Calculated properties

crystal; space group; functional; result
Sn₂BaPAs; P4mm; PBEsol; cell volume V (5 atoms) 165.6 Å³
WYO₄; P-1; r²SCAN; "cell volume V 157.1 Å³; number of formula units Z 2"